{"compound": "La4P6Rh7", "space_group": "Im-3m", "method": "DFT (r2SCAN)", "remark": "metallic, and in good metals electrons carry most of the heat", "longitudinal speed of sound [km s⁻¹]": 4.67, "shear wave velocity [km s⁻¹]": 2.11, "average speed of sound [km s⁻¹]": 2.38, "Debye temperature [K]": 271, "minimum lattice thermal conductivity κ_min [W m-1 K-1]": 0.73}